monoclinic Na2RhSbSe4 in #11, periodic 2/2 multilayer
functional: M06-SX
computed VBM–CBM gap: 1.04 eV

B-type Pm2O3
functional: DFT-HSE06
remark: 4f levels left out
computed VBM–CBM gap: 5.18 eV